{"compound": "Ag17PdZn2Al4", "space_group": "I4mm", "method": "DFT-PBEsol", "average DOS within approximately ±0.4 eV of the Fermi level [states/eV per atom]": 0.311}
{"compound": "trigonal LiMn2Se6Zr", "space_group": "P-3m1", "system": "Zr_i^{0} center, 30-atom cell", "method": "DFT-HSE06", "average DOS within approximately ±0.4 eV of the Fermi level [states/eV per atom]": 0.285, "spin polarisation near the Fermi level [%]": 74.77, "total spin magnetic moment of the cell [Bohr magnetons]": 24.2, "maximum spin magnetic moment on a single atom [Bohr magnetons]": 4.379}
{"compound": "Y4PdPtAl2", "space_group": "Pmm2", "system": "1 + 1 superlattice", "method": "WC", "average DOS within approximately ±0.4 eV of the Fermi level [states/eV per atom]": 0.952}
{"compound": "rhombohedral AuInPd2Sc4", "space_group": "R-3m", "system": "Ni_Pd center, 1 in 8", "method": "DFT-r2SCAN", "average DOS within approximately ±0.4 eV of the Fermi level [states/eV per atom]": 0.693}
{"compound": "La2Cu2O5", "space_group": "Pbam", "system": "-1.2% biaxial strain in the (001) plane", "method": "HSE12s+SOC", "average DOS within approximately ±0.4 eV of the Fermi level [states/eV per atom]": 0.186}
{"compound": "monoclinic NpSi2", "space_group": "C2/c", "system": "Nb_Np center, 1 in 8", "method": "DFT-PBEsol", "average DOS within approximately ±0.4 eV of the Fermi level [states/eV per atom]": 1.613, "spin polarisation near the Fermi level [%]": 8.99, "total spin magnetic moment of the cell [Bohr magnetons]": 3.885, "maximum spin magnetic moment on a single atom [Bohr magnetons]": 3.296}
{"compound": "trigonal HfSe2SnTe2", "space_group": "P3m1", "method": "rev-vdW-DF2", "average DOS within approximately ±0.4 eV of the Fermi level [states/eV per atom]": 0.339}
{"compound": "Pb3Nb2TiO9", "space_group": "P-3m1", "system": "on the lattice of Ba3Nb2TiO9", "method": "HISS", "average DOS within approximately ±0.4 eV of the Fermi level [states/eV per atom]": 0.273}
{"compound": "Cu3Au-type Pt3Ti", "system": "Au_Ti center, 25% Au", "method": "DFT-PBEsol", "average DOS within approximately ±0.4 eV of the Fermi level [states/eV per atom]": 0.591}
{"compound": "mitrofanovite Pt3Te4", "space_group": "R-3m", "system": "Ir substituting for Pt (next to 3 Pt and 3 Te), 16.7% Ir", "method": "MS-B86bl", "average DOS within approximately ±0.4 eV of the Fermi level [states/eV per atom]": 0.381}
{"compound": "orthorhombic Al2CrO8Te", "space_group": "Cmmm", "method": "SOGGA11", "average DOS within approximately ±0.4 eV of the Fermi level [states/eV per atom]": 0.175, "spin polarisation near the Fermi level [%]": 97.94, "maximum spin magnetic moment on a single atom [Bohr magnetons]": 1.994}
{"compound": "SnGe8Si", "space_group": "R3m", "system": "C substituting for Ge (site 4 of 8), 1 in 24", "method": "DFT-HSE06", "average DOS within approximately ±0.4 eV of the Fermi level [states/eV per atom]": 0.038}